Computed values

At the PET-OMAD-S (machine-learned potential) level, LiKTe (space group P6₃/mmc) shows an entropy at 298.15 K of 120.27 J/(mol K).

According to r²SCAN+U, FeCaP₂O₇ (space group P1̄) has a constant-volume heat capacity at 50 K of 26 J/(mol K), a constant-volume heat capacity at 100 K of 76 J/(mol K), a constant-volume heat capacity at 200 K of 143 J/(mol K), a constant-volume heat capacity at 298 K of 182 J/(mol K), a constant-volume heat capacity at 600 K of 238 J/(mol K) and a constant-volume heat capacity at 1000 K of 260 J/(mol K).

At the PBEsol+DMFT level, TaV3P2 (space group I4mm) shows an electronic specific heat coefficient Cel/T of 14.142 mJ/(mol K²).

According to PBEsol+DMFT, B11 TiAu (space group P4/nmm) has an electronic specific heat coefficient Cel/T of 2.816 mJ/(mol K²).

At the r2SCAN level, MnWNb₆ (space group I4/mmm) shows a hull distance of 53 meV per atom, an atomisation energy per atom of 6.19 eV per atom, a DOS at the Fermi level of 0.99 per eV per atom, a γ_bare of 18.64 mJ/(mol K²), a mass per unit volume of 9.67 g/cc and a formation energy with SOC of 0.035 eV per atom.

According to r2SCAN, Rh₃Mg₂Ge₂ (space group R3m) has a hull distance of 59 meV per atom, an atomisation energy per atom of 4.49 eV per atom, a DOS at the Fermi level of 0.54 per eV per atom, a γ_bare of 8.96 mJ/(mol K²) and a mass per unit volume of 7.73 g/cc.

At the r2SCAN level, Zn₃CuY₄ (space group P4/mmm) shows a hull distance of 7 meV per atom, an atomisation energy per atom of 3.44 eV per atom, a DOS at the Fermi level of 0.81 per eV per atom, a γ_bare of 15.28 mJ/(mol K²) and a mass per unit volume of 5.76 g/cc.

According to r2SCAN, SnGaRhNiLa (space group P4/nmm) has a hull distance of 51 meV per atom, an atomisation energy per atom of 4.71 eV per atom, a DOS at the Fermi level of 0.82 per eV per atom, a γ_bare of 9.65 mJ/(mol K²), a mass per unit volume of 8.19 g/cc and a formation energy with SOC of -0.689 eV per atom.

According to r²SCAN+U, 8H-MnBaO₃ has a constant-volume heat capacity at 50 K of 18.0 J/(mol K), a constant-volume heat capacity at 100 K of 41.5 J/(mol K), a constant-volume heat capacity at 200 K of 78.0 J/(mol K), a constant-volume heat capacity at 298 K of 97.5 J/(mol K), a constant-volume heat capacity at 600 K of 116.5 J/(mol K) and a constant-volume heat capacity at 1000 K of 121.5 J/(mol K).

According to r2SCAN, melt-quenched amorphous Ti₀.₅₃Zr₀.₄₇ (remark: a learned potential made the glass; some cells are partly ordered) has a DOS at the Fermi level of 1.2 per eV per atom and an unrenormalized Sommerfeld coefficient γ of 3.5 ×10⁻⁴ k_B/K per atom.

At the r2SCAN level, Ga₅AuLa (space group P4/mmm) shows a hull distance of 160 meV per atom, an atomisation energy per atom of 3.45 eV per atom, a DOS at the Fermi level of 0.38 per eV per atom, a γ_bare of 6.30 mJ/(mol K²), a mass per unit volume of 7.89 g/cc and a formation energy with SOC of -0.386 eV per atom.

According to r2SCAN, BaIrSnGe (space group P4/nmm) has a hull distance of 96 meV per atom, an atomisation energy per atom of 4.68 eV per atom, a DOS at the Fermi level of 0.37 per eV per atom, a γ_bare of 3.52 mJ/(mol K²), a mass per unit volume of 7.99 g/cc and a formation energy with SOC of -0.588 eV per atom.